Computed values

Ba2CaAu4Sn3 [P-4m2] was studied in r²SCAN, where its real part of the dielectric function at 633 nm equals 0.07 and its imaginary part of the dielectric function at 633 nm equals 20.
Zr$_7$Pt$_3$ [No. 186] was studied in r²SCAN, where its real part of the dielectric function at 633 nm equals -3.7 and its imaginary part of the dielectric function at 633 nm equals 22.
Within r²SCAN, CaGeAs [P4/nmm] is found to have a real part of the dielectric function at 633 nm of 9.3 and an imaginary part of the dielectric function at 633 nm of 10.